{"compound": "Ni3Pt2Cu2", "space_group": "C2/m", "method": "r2SCAN", "E_above_hull [meV/atom]": 68, "cohesive energy of the solid [eV/atom]": 4.78, "density of states at the Fermi energy [per eV per atom]": 0.93, "Sommerfeld constant without mass enhancement [mJ/(mol K²)]": 15.33, "ρ [g/cm³]": 13.35, "SOC-corrected formation energy [eV/atom]": -0.053}
{"compound": "RhPdAuSn", "space_group": "F-43m, No. 216", "method": "r2SCAN", "E_above_hull [meV/atom]": 56, "cohesive energy of the solid [eV/atom]": 4.35, "density of states at the Fermi energy [per eV per atom]": 0.55, "Sommerfeld constant without mass enhancement [mJ/(mol K²)]": 5.16, "ρ [g/cm³]": 13.26, "SOC-corrected formation energy [eV/atom]": -0.291}
{"compound": "Zr4Ti2Sn3C3", "space_group": "C2/c, No. 15", "method": "r2SCAN", "E_above_hull [meV/atom]": 24, "cohesive energy of the solid [eV/atom]": 6.23, "density of states at the Fermi energy [per eV per atom]": 0.39, "Sommerfeld constant without mass enhancement [mJ/(mol K²)]": 11.0, "ρ [g/cm³]": 6.93, "SOC-corrected formation energy [eV/atom]": -0.830}
{"compound": "Yb2MgReO6", "space_group": "P21/c, No. 14", "method": "r2SCAN", "E_above_hull [meV/atom]": 29, "cohesive energy of the solid [eV/atom]": 5.87, "density of states at the Fermi energy [per eV per atom]": 0.61, "Sommerfeld constant without mass enhancement [mJ/(mol K²)]": 14.3, "ρ [g/cm³]": 9.50, "SOC-corrected formation energy [eV/atom]": -2.847}
{"compound": "Ho2NiGe6", "space_group": "Amm2", "method": "r2SCAN", "E_above_hull [meV/atom]": 20, "density of states at the Fermi energy [per eV per atom]": 0.21, "Sommerfeld constant without mass enhancement [mJ/(mol K²)]": 4.50, "ρ [g/cm³]": 8.08}
{"compound": "Sr2Au6ZnAl", "space_group": "C2/m", "method": "r2SCAN", "E_above_hull [meV/atom]": 79, "cohesive energy of the solid [eV/atom]": 3.48, "density of states at the Fermi energy [per eV per atom]": 0.36, "Sommerfeld constant without mass enhancement [mJ/(mol K²)]": 8.4, "ρ [g/cm³]": 10.41, "SOC-corrected formation energy [eV/atom]": -0.570}
{"compound": "Pd6AgZn", "space_group": "C2/m, No. 12", "method": "r2SCAN", "E_above_hull [meV/atom]": 13, "cohesive energy of the solid [eV/atom]": 3.81, "density of states at the Fermi energy [per eV per atom]": 0.84, "Sommerfeld constant without mass enhancement [mJ/(mol K²)]": 15.92, "ρ [g/cm³]": 11.24}
{"compound": "Sr3Ni6As2P4", "space_group": "Immm, No. 71", "method": "r2SCAN", "E_above_hull [meV/atom]": 50, "cohesive energy of the solid [eV/atom]": 4.33, "density of states at the Fermi energy [per eV per atom]": 0.60, "Sommerfeld constant without mass enhancement [mJ/(mol K²)]": 21.3, "ρ [g/cm³]": 5.69}
{"compound": "Sr4GeSi3", "space_group": "Pmm2, No. 25", "method": "r2SCAN", "E_above_hull [meV/atom]": 4, "cohesive energy of the solid [eV/atom]": 3.72, "density of states at the Fermi energy [per eV per atom]": 0.27, "Sommerfeld constant without mass enhancement [mJ/(mol K²)]": 5.12, "ρ [g/cm³]": 3.77}
{"compound": "Ca5LaPd6", "space_group": "Cmmm, No. 65", "method": "r2SCAN", "E_above_hull [meV/atom]": 12, "cohesive energy of the solid [eV/atom]": 3.94, "density of states at the Fermi energy [per eV per atom]": 0.27, "Sommerfeld constant without mass enhancement [mJ/(mol K²)]": 7.6, "ρ [g/cm³]": 6.11}
{"compound": "Ba2Pd2Ga", "space_group": "Immm, No. 71", "method": "r2SCAN", "E_above_hull [meV/atom]": 49, "cohesive energy of the solid [eV/atom]": 3.63, "density of states at the Fermi energy [per eV per atom]": 0.61, "Sommerfeld constant without mass enhancement [mJ/(mol K²)]": 7.20, "ρ [g/cm³]": 6.88}
{"compound": "CuMg6CoO8", "space_group": "P4/mmm, No. 123", "method": "r2SCAN+U", "E_above_hull [meV/atom]": 27, "density of states at the Fermi energy [per eV per atom]": 0.05, "Sommerfeld constant without mass enhancement [mJ/(mol K²)]": 1.8, "ρ [g/cm³]": 4.40}
{"compound": "Y6RhAg5", "space_group": "Cmmm", "method": "r2SCAN", "E_above_hull [meV/atom]": 4, "cohesive energy of the solid [eV/atom]": 4.12, "density of states at the Fermi energy [per eV per atom]": 0.63, "Sommerfeld constant without mass enhancement [mJ/(mol K²)]": 17.9, "ρ [g/cm³]": 7.03}
{"compound": "TiNbAl2", "space_group": "P4/mmm, No. 123", "method": "r2SCAN", "E_above_hull [meV/atom]": 0.0, "cohesive energy of the solid [eV/atom]": 5.00, "density of states at the Fermi energy [per eV per atom]": 0.52, "Sommerfeld constant without mass enhancement [mJ/(mol K²)]": 4.92, "ρ [g/cm³]": 4.97}
{"compound": "TaNi2Se2S", "space_group": "P21/m, No. 11", "method": "r2SCAN+rVV10", "E_above_hull [meV/atom]": 42, "cohesive energy of the solid [eV/atom]": 5.10, "density of states at the Fermi energy [per eV per atom]": 0.61, "Sommerfeld constant without mass enhancement [mJ/(mol K²)]": 8.64, "ρ [g/cm³]": 7.28, "SOC-corrected formation energy [eV/atom]": -0.653}
{"compound": "La3Cr2N6", "space_group": "I4/mmm", "method": "r2SCAN", "E_above_hull [meV/atom]": 111, "cohesive energy of the solid [eV/atom]": 5.51, "density of states at the Fermi energy [per eV per atom]": 0.37, "Sommerfeld constant without mass enhancement [mJ/(mol K²)]": 9.6, "ρ [g/cm³]": 6.77}
{"compound": "Ta3Mn3N", "space_group": "I41md, No. 109", "method": "r2SCAN", "E_above_hull [meV/atom]": 0.0, "cohesive energy of the solid [eV/atom]": 5.98, "density of states at the Fermi energy [per eV per atom]": 0.41, "Sommerfeld constant without mass enhancement [mJ/(mol K²)]": 6.79, "ρ [g/cm³]": 12.5, "SOC-corrected formation energy [eV/atom]": -0.508}
{"compound": "Sr8Rh3Ag2", "space_group": "Cmmm, No. 65", "method": "r2SCAN", "E_above_hull [meV/atom]": 82, "cohesive energy of the solid [eV/atom]": 2.96, "density of states at the Fermi energy [per eV per atom]": 0.41, "Sommerfeld constant without mass enhancement [mJ/(mol K²)]": 12.5, "ρ [g/cm³]": 4.82}
{"compound": "LaMg6In2", "space_group": "P4/mmm, No. 123", "method": "r2SCAN", "E_above_hull [meV/atom]": 17, "cohesive energy of the solid [eV/atom]": 2.35, "density of states at the Fermi energy [per eV per atom]": 0.36, "Sommerfeld constant without mass enhancement [mJ/(mol K²)]": 7.65, "ρ [g/cm³]": 3.80}
{"compound": "TiPt5Ga", "space_group": "P4/mmm, No. 123", "method": "r2SCAN", "E_above_hull [meV/atom]": 0.0, "cohesive energy of the solid [eV/atom]": 5.93, "density of states at the Fermi energy [per eV per atom]": 0.34, "Sommerfeld constant without mass enhancement [mJ/(mol K²)]": 5.60, "ρ [g/cm³]": 16.53, "SOC-corrected formation energy [eV/atom]": -0.762}
{"compound": "La3Pd4Si4", "space_group": "Immm", "method": "r2SCAN", "E_above_hull [meV/atom]": 0.0, "cohesive energy of the solid [eV/atom]": 5.25, "density of states at the Fermi energy [per eV per atom]": 0.68, "Sommerfeld constant without mass enhancement [mJ/(mol K²)]": 17.7, "ρ [g/cm³]": 7.02}
{"compound": "Ta6GaSb", "space_group": "Pm-3, No. 200", "method": "r2SCAN", "E_above_hull [meV/atom]": 76, "cohesive energy of the solid [eV/atom]": 6.78, "density of states at the Fermi energy [per eV per atom]": 1.27, "Sommerfeld constant without mass enhancement [mJ/(mol K²)]": 24.00, "ρ [g/cm³]": 14.89, "SOC-corrected formation energy [eV/atom]": -0.141}
{"compound": "Hf4CuIn", "space_group": "P4/mmm", "method": "r2SCAN", "E_above_hull [meV/atom]": 3, "cohesive energy of the solid [eV/atom]": 5.48, "density of states at the Fermi energy [per eV per atom]": 0.63, "Sommerfeld constant without mass enhancement [mJ/(mol K²)]": 8.88, "ρ [g/cm³]": 12.15, "SOC-corrected formation energy [eV/atom]": -0.191}
{"compound": "Sr2Mg2Ag", "space_group": "C2/c, No. 15", "method": "r2SCAN", "E_above_hull [meV/atom]": 65, "cohesive energy of the solid [eV/atom]": 2.09, "density of states at the Fermi energy [per eV per atom]": 0.69, "Sommerfeld constant without mass enhancement [mJ/(mol K²)]": 8.20, "ρ [g/cm³]": 3.45}